Simulation summary

DFT (r2SCAN) predicts that WMnIr2 (space group I4/mmm, no. 139) has an energy above hull of 56 meV/atom, a cohesive energy of 6.69 eV/atom, a states at Fermi level of 0.64 per eV per atom, an unenhanced Sommerfeld coefficient of 6.04 mJ/(mol K²), a density of 18.12 g/cm³ and a formation energy with spin-orbit coupling of -0.328 eV/atom.
r2SCAN, harmonic predicts that ZnSc4N3 (space group P63/mmc) has a vibrational entropy at 298 K by r2SCAN of 166.4 J/(mol K), a highest phonon at Γ without the LO shift by r2SCAN of 599 cm⁻¹, a most imaginary phonon (negative, or 0 if there is none) by r2SCAN of 0 cm⁻¹, a lowest optical phonon at Γ (negative if imaginary) by r2SCAN of 34 cm⁻¹, a mean phonon frequency by r2SCAN of 321 cm⁻¹ and a zero-point energy by r2SCAN of 59.7 meV per atom.
DFT (r2SCAN) predicts that Hf2Ti (space group Pnma, no. 62) has an energy above hull of 33 meV/atom, a cohesive energy of 5.78 eV/atom, a states at Fermi level of 0.86 per eV per atom, an unenhanced Sommerfeld coefficient of 6.09 mJ/(mol K²), a density of 10.81 g/cm³ and a formation energy with spin-orbit coupling of 0.019 eV/atom.
r2SCAN+rVV10 gives amorphous Sb32Si7Te61 (remark: a learned potential made the glass) a vibrational entropy at 300 K of 5.83 k_B per atom and a zero-point energy of 19.7 meV/atom.
PBEsol+DMFT predicts that Mn2B (space group I4/mcm, no. 140) has an electronic heat capacity coefficient γ of 7.440 mJ/(mol K²). Measurements on Mn2B (phase not stated) find a Sommerfeld coefficient of 13.761 mJ/(mol K²).
DFT (r2SCAN) predicts that CrN (space group P63/mmc, no. 194) has a vibrational entropy (50 K) of 0.4 J/(mol K), a vibrational entropy (100 K) of 3.4 J/(mol K), a vibrational entropy (200 K) of 15.0 J/(mol K), a vibrational entropy (298 K) of 27.2 J/(mol K), a vibrational entropy (600 K) of 55.8 J/(mol K) and a vibrational entropy (1000 K) of 79.8 J/(mol K). As measured, CrN (Fm-3m) has a standard entropy of 38 J/(mol K) (298 K).
DFT (r2SCAN) gives KRa4F10 (space group I4/m) an energy above hull of 52 meV/atom, a cohesive energy of 4.65 eV/atom, a states at Fermi level of 1.12 per eV per atom, an unenhanced Sommerfeld coefficient of 39.6 mJ/(mol K²), a density of 5.86 g/cm³ and a formation energy with spin-orbit coupling of -3.624 eV/atom.
DFT (r2SCAN) predicts that Ta5Nb (space group Cmmm, no. 65) has an energy above hull of 10 meV/atom, a cohesive energy of 7.70 eV/atom, a states at Fermi level of 1.28 per eV per atom, an unenhanced Sommerfeld coefficient of 18.12 mJ/(mol K²), a density of 15.29 g/cm³ and a formation energy with spin-orbit coupling of -0.001 eV/atom.